First-principles data

Cs3SO4H (P-43m) / SevenNet-0 (machine-learned potential) / longitudinal speed of sound in a polycrystal: 2.876 km/s / transverse speed of sound in a polycrystal: 1.548 km/s / elastic Debye temperature: 175.8 K
zinc-blende AlP (F-43m) / HSE06 / longitudinal speed of sound in a polycrystal: 8.245 km/s / transverse speed of sound in a polycrystal: 4.680 km/s / elastic Debye temperature: 566.3 K; vs measured: Debye temperature 687 K (300 K)
HfZrSn2O8 (C2, no. 5) / PBEsol / longitudinal speed of sound in a polycrystal: 6.359 km/s / transverse speed of sound in a polycrystal: 3.306 km/s / elastic Debye temperature: 490.3 K
Na2Ag2Br3I (C2) / PBEsol / longitudinal speed of sound in a polycrystal: 2.322 km/s / transverse speed of sound in a polycrystal: 0.818 km/s / elastic Debye temperature: 86.26 K
Cs2SnF6 (Fm-3m) / PET-MAD-S 1.6+D3(BJ) (machine-learned potential) / longitudinal speed of sound in a polycrystal: 3.155 km/s / transverse speed of sound in a polycrystal: 2.058 km/s / elastic Debye temperature: 244.2 K
ScAgZnAl (F-43m, no. 216) / PET-OMAD-S (machine-learned potential) / longitudinal speed of sound in a polycrystal: 4.679 km/s / transverse speed of sound in a polycrystal: 2.240 km/s / elastic Debye temperature: 294.5 K
Co2Ni3 (C2/m, no. 12) / r2SCAN / longitudinal speed of sound in a polycrystal: 6.250 km/s / transverse speed of sound in a polycrystal: 3.396 km/s / elastic Debye temperature: 513.4 K
IrAu3 (Pm-3m, no. 221) / SevenNet-0 (machine-learned potential) / longitudinal speed of sound in a polycrystal: 3.208 km/s / transverse speed of sound in a polycrystal: 1.125 km/s / elastic Debye temperature: 147.9 K
HfZr3Ti4As4 (Amm2, no. 38) / PBEsol / longitudinal speed of sound in a polycrystal: 5.754 km/s / transverse speed of sound in a polycrystal: 3.170 km/s / elastic Debye temperature: 408.3 K
Au6Sn2Bi3Sb (Amm2, no. 38) / PBEsol / longitudinal speed of sound in a polycrystal: 2.927 km/s / transverse speed of sound in a polycrystal: 1.165 km/s / elastic Debye temperature: 136.7 K
Ta4Nb2Mo (Cmmm, no. 65) / PBEsol / longitudinal speed of sound in a polycrystal: 4.463 km/s / transverse speed of sound in a polycrystal: 1.900 km/s / elastic Debye temperature: 245.3 K
Ni4MgIn5Sn2 (P-42m, no. 111) / PBEsol / longitudinal speed of sound in a polycrystal: 4.300 km/s / transverse speed of sound in a polycrystal: 2.248 km/s / elastic Debye temperature: 280.0 K
V2Fe (I4/mmm) / r2SCAN (remark: doubtful) / longitudinal speed of sound in a polycrystal: 6.647 km/s / transverse speed of sound in a polycrystal: 3.849 km/s / elastic Debye temperature: 546.9 K
Zr3Zn (Pmmm, no. 47) / PBEsol / longitudinal speed of sound in a polycrystal: 4.694 km/s / transverse speed of sound in a polycrystal: 2.425 km/s / elastic Debye temperature: 298.7 K
TiRh7 (Fm-3m, no. 225) / PET-MAD-S 1.6 (machine-learned potential) / longitudinal speed of sound in a polycrystal: 5.989 km/s / transverse speed of sound in a polycrystal: 3.435 km/s / elastic Debye temperature: 473.5 K